DFT results

When a complex of substitutional aluminum on the zirconium site and substitutional lanthanum on the hafnium site in HZO (Pc) (alloy in an ordered configuration) is calculated with HSE06 hybrid DFT, the binding energy Eb for EF at midgap (positive if bound) is 0.12 eV and the binding energy Eb for EF at the CBM (positive if bound) is 0.12 eV.

We ran PBE0 on Mg on Al's site next to interstitial Cu in alpha-Al2O3 (R-3c) (remark: the host may rearrange around Mg_Al–Cu_i(-2); Mg_Al–Cu_i can rearrange into a lower defect; the host may rearrange around Cu_i(-1)) and found that its binding energy Eb for Mg_Al′ + Cu_i′ -> (Mg_Al-Cu_i)′′ (positive if bound) is -0.08 eV.

We ran r2SCAN meta-GGA on a complex of substitutional magnesium on the zinc site and a vacancy on the oxygen sublattice in zinc(II) oxide and found that its binding energy Eb for Mg_Zn× + V_O•• -> (Mg_Zn-V_O)•• (positive if bound) is -0.20 eV and its binding energy Eb for Mg_Zn× + V_O× -> (Mg_Zn-V_O)× (positive if bound) is -0.46 eV.

We ran HSE06 hybrid DFT on Mg on Si's site next to Ti on Si's site in β-Si3N4 (P63/m) and found that its binding energy Eb for EF at midgap (positive if bound) is 0.18 eV and its binding energy Eb for neutral pair from neutral constituents (positive if bound) is 0.63 eV.

When a complex of substitutional antimony on the silicon site and a vacancy on the silicon sublattice in zinc-blende GeSi (F-43m) (alloy in an ordered configuration) is calculated with HSE06 hybrid DFT (remark: Sb_Si–v_Si(0) can rearrange into a lower defect; Sb_Si–v_Si can rearrange into a lower defect), the binding energy Eb for neutral pair from neutral constituents (positive if bound) is 1.22 eV.

When Al on Hf's site next to Ba on Hf's site in monoclinic HfO2 (P21/c) is calculated with PBE0 (remark: the host may rearrange around Al_Hf–Ba_Hf(-1); the host may rearrange around Ba_Hf(0)), the binding energy Eb for Al_Hf′ + Ba_Hf× -> (Al_Hf-Ba_Hf)′ (positive if bound) is 2.06 eV.

We ran r2SCAN meta-GGA on Ca on Y's site next to F on O's site in cubic Y2O3 (Ia-3) and found that its binding energy Eb for Ca_Y′ + F_O• -> (Ca_Y-F_O)× (positive if bound) is 0.54 eV.

When a complex of substitutional magnesium on the silicon site and a sodium interstitial defect in α-quartz silicon dioxide (P3221) is calculated with HSE06 hybrid DFT (remark: the host may rearrange around Mg_Si–Na_i(+1); the host may rearrange around Mg_Si(0)), the binding energy Eb for Mg_Si× + Na_i• -> (Mg_Si-Na_i)• (positive if bound) is 1.23 eV.

When a complex of substitutional silicon on the germanium site and a vacancy on the oxygen sublattice in α-quartz germanium oxide is calculated with HSE06 hybrid DFT (remark: Si_Ge–v_O(+2) may not be converged), the binding energy Eb for Fermi level at the host's own trapped hole's level (positive if bound) is -0.10 eV and the binding energy Eb for EF at midgap (positive if bound) is -0.57 eV.

We ran HSE06 hybrid DFT on a complex of substitutional oxygen on the phosphorus site and substitutional tellurium on the phosphorus site in gallium(III) phosphide (remark: the host may rearrange around O_P–Te_P(0)) and found that its binding energy Eb for EF at midgap (positive if bound) is 0.41 eV, its binding energy Eb for EF at the CBM (positive if bound) is 1.03 eV and its binding energy Eb for neutral pair from neutral constituents (positive if bound) is 1.79 eV.

We ran PBE0 on a complex of substitutional carbon on the oxygen site and a fluorine interstitial defect in monoclinic zirconium oxide (remark: C_O–F_i(0) can rearrange into a lower defect; the host may rearrange around C_O–F_i(0); C_O–F_i can rearrange into a lower defect; F_i can rearrange into a lower defect) and found that its binding energy Eb for C_O• + F_i′ -> (C_O-F_i)× (positive if bound) is 1.89 eV.

We ran HSE06 hybrid DFT on Al on Si's site next to La on Zr's site in ZrSiO4 (I41/amd) and found that its binding energy Eb for Al_Si× + La_Zr′ -> (Al_Si-La_Zr)′ (positive if bound) is 0.05 eV and its binding energy Eb for Al_Si′ + La_Zr′ -> (Al_Si-La_Zr)′′ (positive if bound) is -0.43 eV.

When a complex of substitutional indium on the gallium site and the nitrogen self-interstitial in gallium(III) nitride is calculated with r2SCAN meta-GGA (remark: In_Ga–N_i(-1) is lower with its parts further apart), the binding energy Eb for In_Ga× + N_i′ -> (In_Ga-N_i)′ (positive if bound) is -0.24 eV.

We ran HSE06 hybrid DFT on a complex of substitutional fluorine on the oxygen site and substitutional silicon on the gallium site in IGZO (P2/m) (alloy in an ordered configuration) and found that its binding energy Eb for EF at the VBM (positive if bound) is -0.31 eV, its binding energy Eb for EF at midgap (positive if bound) is -0.31 eV, its binding energy Eb for EF at the CBM (positive if bound) is -0.31 eV and its binding energy Eb for neutral pair from neutral constituents (positive if bound) is -0.31 eV.

We ran HSE06 hybrid DFT on C on B's site next to O on N's site in BN (F-43m) and found that its binding energy Eb for C_B• + O_N• -> (C_B-O_N)•• (positive if bound) is -1.57 eV, its binding energy Eb for C_B× + O_N• -> (C_B-O_N)• (positive if bound) is 1.85 eV, its binding energy Eb for C_B′ + O_N• -> (C_B-O_N)× (positive if bound) is 2.72 eV and its binding energy Eb for C_B′ + O_N× -> (C_B-O_N)′ (positive if bound) is 2.49 eV.

When a complex of substitutional silicon on the lanthanum site and substitutional silicon on the lanthanum site in hexagonal lanthanum(III) oxide (P-3m1) is calculated with HSE06 hybrid DFT, the binding energy Eb for Fermi level at the host's own trapped hole's level (positive if bound) is 0.29 eV, the binding energy Eb for EF at midgap (positive if bound) is -0.10 eV and the binding energy Eb for neutral pair from neutral constituents (positive if bound) is 0.89 eV.

When Be on Ga's site next to Li on Ga's site in β-Ga2O3 (C2/m) is calculated with PBE0 (remark: the host may rearrange around Be_Ga–Li_Ga(+1)), the binding energy Eb for Be_Ga× + Li_Ga• -> (Be_Ga-Li_Ga)• (positive if bound) is 0.66 eV.

When a complex of substitutional sulfur on the nitrogen site and the nitrogen self-interstitial in aluminum nitride is calculated with r2SCAN meta-GGA (remark: S_N–N_i(+4) has rearranged away from the named sites; S_N–N_i(+4) may not be converged), the binding energy Eb for S_N• + N_i••• -> (S_N-N_i)•••• (positive if bound) is -0.77 eV.

We ran HSE06 hybrid DFT on a complex of substitutional copper on the gallium site and substitutional sulfur on the arsenic site in gallium(III) arsenide and found that its binding energy Eb for EF at the VBM (positive if bound) is 0.52 eV, its binding energy Eb for EF at midgap (positive if bound) is 0.96 eV, its binding energy Eb for EF at the CBM (positive if bound) is 0.96 eV and its binding energy Eb for neutral pair from neutral constituents (positive if bound) is 1.87 eV.

We ran HSE06 hybrid DFT on a complex of substitutional lanthanum on the hafnium site and a silicon-on-hafnium antisite in zircon-type hafnium orthosilicate and found that its binding energy Eb for La_Hf′ + Si_Hf• -> (La_Hf-Si_Hf)× (positive if bound) is 0.80 eV, its binding energy Eb for La_Hf′ + Si_Hf× -> (La_Hf-Si_Hf)′ (positive if bound) is 0.34 eV, its binding energy Eb for La_Hf′ + Si_Hf′ -> (La_Hf-Si_Hf)′′ (positive if bound) is 0.11 eV and its binding energy Eb for La_Hf′ + Si_Hf′′ -> (La_Hf-Si_Hf)′′′ (positive if bound) is -0.32 eV.

We ran HSE06 hybrid DFT on a complex of substitutional chlorine on the tellurium site and a vacancy on the tellurium sublattice in zinc telluride (remark: the host may rearrange around Cl_Te–v_Te(+1); v_Te can rearrange into a lower defect) and found that its binding energy Eb for EF at midgap (positive if bound) is 0.47 eV.

We ran HSE06 hybrid DFT on a complex of substitutional molybdenum on the indium site and a fluorine interstitial defect in bixbyite indium sesquioxide (remark: Mo_In–F_i(+2) is lower with its parts further apart; F_i(+1) can rearrange into a lower defect; F_i can rearrange into a lower defect) and found that its binding energy Eb for Fermi level at the host's own trapped hole's level (positive if bound) is 0.17 eV.

When a complex of a carbon-on-silicon antisite and substitutional magnesium on the silicon site in 4H-silicon carbide is calculated with r2SCAN meta-GGA, the binding energy Eb for C_Si× + Mg_Si• -> (C_Si-Mg_Si)• (positive if bound) is 0.48 eV, the binding energy Eb for C_Si× + Mg_Si× -> (C_Si-Mg_Si)× (positive if bound) is 0.47 eV, the binding energy Eb for C_Si× + Mg_Si′ -> (C_Si-Mg_Si)′ (positive if bound) is 0.42 eV and the binding energy Eb for C_Si× + Mg_Si′′ -> (C_Si-Mg_Si)′′ (positive if bound) is 0.06 eV.

We ran r2SCAN meta-GGA on a complex of a substitutional gallium atom and a substitutional phosphorus atom in silicon and found that its binding energy Eb for Ga_Si′ + P_Si• -> (Ga_Si-P_Si)× (positive if bound) is 0.73 eV.

We ran r2SCAN meta-GGA on O on F's site next to a vacancy of Ca in CaF2 (Fm-3m) (remark: O_F–v_Ca can rearrange into a lower defect) and found that its binding energy Eb for O_F× + V_Ca′′ -> (O_F-V_Ca)′′ (positive if bound) is 0.23 eV.

When a complex of a substitutional carbon atom and a lithium interstitial defect in germanium is calculated with HSE06 hybrid DFT, the binding energy Eb for EF at the VBM (positive if bound) is -0.12 eV, the binding energy Eb for EF at midgap (positive if bound) is -0.12 eV, the binding energy Eb for EF at the CBM (positive if bound) is -0.12 eV and the binding energy Eb for neutral pair from neutral constituents (positive if bound) is -0.12 eV.

When a complex of substitutional carbon on the nitrogen site and a nitrogen-on-oxygen antisite in disilicon dinitride oxide (Cmc21) is calculated with HSE06 hybrid DFT, the binding energy Eb for C_N• + N_O• -> (C_N-N_O)•• (positive if bound) is 0.85 eV, the binding energy Eb for C_N× + N_O• -> (C_N-N_O)• (positive if bound) is 0.78 eV, the binding energy Eb for C_N× + N_O× -> (C_N-N_O)× (positive if bound) is 0.23 eV, the binding energy Eb for C_N× + N_O′ -> (C_N-N_O)′ (positive if bound) is 0.10 eV and the binding energy Eb for C_N′ + N_O′ -> (C_N-N_O)′′ (positive if bound) is -0.66 eV.